washing soda (Na2CO3·10H2O)
functional: DFT-r2SCAN
r2SCAN band gap before spin-orbit correction: 5.08 eV

TiPbTeO6 in P-31c
functional: DFT-r2SCAN
r2SCAN band gap before spin-orbit correction: 1.73 eV